{"formula": "AgZn2BS4", "sg": "I-4, no. 82", "xc": "DFT (r2SCAN)", "unit cell volume [Å³]": 288.5, "number of atoms in the cell": 16}
{"formula": "Ti2TaNi", "sg": "Ama2, no. 40", "xc": "SevenNet-0 (machine-learned potential)", "unit cell volume [Å³]": 247.7, "number of formula units Z": 4}